Compound	Symmetry	System	Functional	Result
AuAlSe2 (gold aluminum selenide)	P4_2/m	-	PET-OMAD-S (machine-learned potential)	lowest zone-center optical phonon frequency (negative if imaginary) 39.69 cm⁻¹
Sc2ZnIn intermetallic	Fm-3m	-	HSE06	lowest zone-center optical phonon frequency (negative if imaginary) 132.6 cm⁻¹
ordered Mg0.25Cd0.75S0.75Se0.25	P3m1	-	optB88-vdW	lowest zone-center optical phonon frequency (negative if imaginary) 35.03 cm⁻¹
GeSb2Te4	R3m	-	rVV10	lowest zone-center optical phonon frequency (negative if imaginary) 31.87 cm⁻¹
B2LaN2Pt2Y	P4mm	-	PET-OMat-S (machine-learned potential)	lowest zone-center optical phonon frequency (negative if imaginary) 37.08 cm⁻¹
Ti3Mn intermetallic	Immm	at 1.5 GPa	HSE06	lowest zone-center optical phonon frequency (negative if imaginary) 87.27 cm⁻¹
ordered Na0.5Li0.5BeBi	P-3m1	-	PBEsol	lowest zone-center optical phonon frequency (negative if imaginary) 23.14 cm⁻¹
Ba2Nb2O7 (barium niobium oxide)	C2/m	at 4 GPa	r2SCAN	lowest zone-center optical phonon frequency (negative if imaginary) -49.25 cm⁻¹
ordered In0.5Ga0.5S0.25Se0.75	Pm	-2% biaxial strain in the (001) plane	PET-OMat-S+D3(BJ) (machine-learned potential)	lowest zone-center optical phonon frequency (negative if imaginary) 44.99 cm⁻¹
CdGa4P4Se	R3m	+1% uniaxial strain along [0001]	PBEsol	lowest zone-center optical phonon frequency (negative if imaginary) 36.19 cm⁻¹
L12 HfIr3	-	-	LDA	lowest zone-center optical phonon frequency (negative if imaginary) 136.1 cm⁻¹
InS (indium sulfide)	R-3m	+4.5% shear strain between [11-20] and [0001]	HSE06+D3	lowest zone-center optical phonon frequency (negative if imaginary) 45.73 cm⁻¹
Hf5Pt3 intermetallic	P-4m2	on the lattice of Ti5Pt3	r2SCAN	lowest zone-center optical phonon frequency (negative if imaginary) 98.56 cm⁻¹
ordered GaTe0.5Se0.5	R3m	-	SevenNet-l3i5+D3(BJ) (machine-learned potential)	lowest zone-center optical phonon frequency (negative if imaginary) 40.79 cm⁻¹
Ru2Rh4In5Ga	I4mm	+2% uniaxial strain along [110]	r2SCAN	lowest zone-center optical phonon frequency (negative if imaginary) 68.66 cm⁻¹
ordered Hg0.6Zn0.4Te	R3m	-	PBEsol	lowest zone-center optical phonon frequency (negative if imaginary) 17.91 cm⁻¹; lattice contribution to the thermal conductivity normal to the c axis at 300 K 1.724 W/m-K